DFT results

non-crystalline Al0.34Ca0.34Si0.32O0.89N0.4 by r2SCAN meta-GGA (remark: a learned potential made the glass) → DC dielectric constant 9.37